Computed values

LDA predicts that CdTi2Mo [P4/mmm, no. 123] has a theoretical band gap of 0.0 eV. HSE06 predicts that Na2Tl2OsO6 [C2/m, no. 12] has a theoretical band gap of 0.3 eV. r2SCANh predicts that ScNbS4 [P2/c, no. 13] has a theoretical band gap of 1.0 eV. HSE06 predicts that a random alloy of Ag1.875Cu1.125PS4 [Pmn21] has a theoretical band gap of 2.3 eV. r2SCAN+rVV10 predicts that PdAlTe4 [C2/m] has a theoretical band gap of 0.0 eV. HSE06 predicts that delafossite YCuO2 [R-3m, no. 166] (+1% biaxial strain in the (11-20) plane) has a theoretical band gap of 3.9 eV. In experiments on unstrained YCuO2 (phase not stated), the optical gap is 3.5 eV. rVV10 predicts that W2O2I5Br3 [P1] has a theoretical band gap of 0.2 eV. r2SCAN+rVV10 predicts that Tl3Cu2SnBr9 [P-3m1, no. 164] has a theoretical band gap of 0.0 eV.